DFT-r2SCAN predicts that theta-CuAl₂ in I4/mcm (calculated at 300 K) has a frequency ω at which the normalized cumulative κL reaches 50% of 72 cm^-1 and a frequency ω at which the normalized cumulative κL reaches 90% of 193 cm^-1.
r2SCAN+U gives Sr3MnNb2O9 in P-3m1 an asymptotic Curie temperature of -39 K.